DFT results

## BaPd2S4 (P21/m), S vacancy, site 2e at 0.8 0.25 0.51, in the growth that favours it most
r²SCAN with HSE06 band edges results
E_form at the VBM (q = +2): 0.91 eV
E_form at the VBM (q = +1): 0.04 eV
E_form at the VBM (q = 0): 0.59 eV

## AlAuTe2 (#72), substitutional Sb impurity at the Te site, at the chemical potential limit most favorable to the defect
r²SCAN+rVV10 with HSE06 band edges results
E_form at the VBM (q = +1): 1.60 eV
E_form at the VBM (q = 0): 1.73 eV
E_form at the VBM (q = -1): 1.98 eV

## ilmenite-type MgGeO3 (R-3), Mg on Ge's site, in the growth that favours it most
r²SCAN with HSE06 band edges results
remark: further charges may be stable
E_form at the VBM (q = -1): 5.72 eV
E_form at the VBM (q = -2): 8.25 eV

## Al5Bi3O12 (#230), substitutional Cr impurity at the Al site, position 24d, fractional coordinates 0.38, 0, 0.25, growth limit with the lowest E_form for this defect
r²SCAN with HSE06 band edges results
remark: further charges may be stable
E_form at the VBM (q = -3): 12.07 eV

## Ca3SrO4 (#221), substitutional La impurity at the Sr site, at the chemical potential limit most favorable to the defect
r²SCAN with HSE06 band edges results
E_form at the VBM (q = +1): -4.13 eV
E_form at the VBM (q = 0): 0.87 eV

## V2O9Se2 (#14), O vacancy, 4e site at (0.06, 0.54, 0.84), most favorable growth conditions for the defect
r²SCAN+rVV10 with HSE06 band edges results
remark: further charges may be stable
E_form at the VBM (q = +2): -2.54 eV
E_form at the VBM (q = +1): -0.31 eV
E_form at the VBM (q = 0): 1.63 eV

## SnYF7 (#14), H interstitial defect, at the chemical potential limit most favorable to the defect
r²SCAN with HSE06 band edges results
E_form at the VBM (q = +1): -3.39 eV
E_form at the VBM (q = 0): 2.64 eV
E_form at the VBM (q = -1): 7.96 eV

## AlGaN2 (#122), native N interstitial, at the chemical potential limit most favorable to the defect
r²SCAN with HSE06 band edges results
remark: further charges may be stable
E_form at the VBM (q = +3): 3.01 eV
E_form at the VBM (q = +2): 3.02 eV
E_form at the VBM (q = +1): 3.66 eV
E_form at the VBM (q = 0): 5.81 eV
E_form at the VBM (q = -1): 9.02 eV